BaLa2GeTe2 [P-3m1] was studied in hybrid DFT (HSE06), where its net moment equals 0.00 μB/formula unit.
Within DFT (r2SCAN), ZrAuGa [F-43m] is found to have a net magnetic moment of 0.00 μB/formula unit.
orthorhombic B5 Fe4 Li2 [Fmmm] was studied in DFT-PBEsol, where its net moment equals 0.00 μB/formula unit.
Within DFT-PBEsol, trigonal As2 Cu1 O6 [P-31m] is found to have a total spin moment of 1.00 μB/formula unit.
Within DFT (LDA), orthorhombic N5 Ta1 Ti2 V1 Zr1 [Imm2] is found to have a net magnetic moment of 0.11 μB/formula unit.
2H-BaCoO<sub>3</sub> was studied in DFT (r2SCAN) (remark: the magnetic order is undecided), where its magnetic moment per formula unit equals 1.0 μB.
Within BLYP, rhombohedral Ag1 Au2 Co1 In2 [R3m] (remark: another spin order may be lower) is found to have a total magnetic moment of 1.74 μB/formula unit.
Within AM05, tetragonal Al1 Ga1 Ni6 [P4/mmm] is found to have a total magnetic moment per formula unit of 1.2 μ_B.
MnBiInTe4 [R3m] was studied in PBE+D3(BJ) (remark: another spin order may be lower), where its magnetic moment equals 4.64 μB/formula unit.
cubic K<sub>2</sub>TeCl<sub>6</sub> [Fm-3m] was studied in r2SCAN+rVV10, where its net moment per formula unit equals 0.00 μB.
orthorhombic As2 Cr1 Mn1 [Pmn2<sub>1</sub>] was studied in hybrid DFT (HSE06) (remark: doubtful: it relaxed to a cell whose proportions differ from the given one's by over 8%), where its magnetic moment per formula unit equals 7.02 μB.
monoclinic Al1 Gd2 Ge6 [C2/m] was studied in PBE+U, where its total spin moment equals 0.00 μB/formula unit.
Within DFT (r2SCAN), orthorhombic Ge1 Hf2 N4 [Pmma] is found to have a total magnetic moment of 0.00 μB per formula unit.
Within r2SCAN+rVV10, Y4Mn5Ga3 [C2/m] (remark: the magnetic order is undecided) is found to have a total magnetic moment per formula unit of 0.00 μ_B.
Within DFT-PBEsol, cubic Fe1 Mo4 Se8 [F-43m] (remark: another spin order may be lower) is found to have a net magnetic moment of 3.53 μB per formula unit.
tetragonal Co1 Fe1 Ge1 V1 [P4mm] was studied in BLYP+SOC (remark: another spin order may be lower), where its net moment per formula unit equals 1.98 μB.
MgAl2F8 [C222] was studied in r2SCAN+rVV10, where its magnetic moment equals 0.00 μB/formula unit.
orthorhombic Ac1 Ni1 Zn2 [Cmcm] was studied in DFT (r2SCAN), where its total spin moment per formula unit equals 0.00 μB.
cubic La1 Re4 Sb12 [Im-3] was studied in DFT (r2SCAN), where its magnetic moment equals 3.28 μB per formula unit.
monoclinic Al2 Cl7 Cs1 [C2] was studied in r2SCAN+rVV10, where its total magnetic moment equals 0.00 μB/formula unit.
Within DFT (r2SCAN), Sr16Y8Ta7NbO48 [I4/m] is found to have a total magnetic moment of 0.00 μB per formula unit.
hexagonal Cr4 Ge1 N2 Zn1 [P-6m2] was studied in DFT (r2SCAN), where its net magnetic moment equals 0.00 μB/formula unit.
cubic Rb1 Te1 Tl1 [F-43m] was studied in r2SCAN+rVV10, where its net moment per formula unit equals 0.00 μB.
Within DFT (r2SCAN), tetragonal Cs2 Cu1 I5 Pd1 [P4/mmm] is found to have a net magnetic moment of 0.00 μB/formula unit.